According to HSE06+D3, LiCu2PS4 (Pnma) has a unit cell volume of 566.7 Å³ and a number of formula units Z of 4. At the SCAN0 level, Li2TlAsSeS3 (Cm, No. 8) shows a unit cell volume of 369.5 Å³ and a number of formula units Z of 2.